| Compound | Symmetry | Theory | Total magnetic moment [μB per formula unit] |
|---|---|---|---|
| TlSr<sub>2</sub>RuO<sub>6</sub> | C2/m, no. 12 | r²SCAN | 0.00 |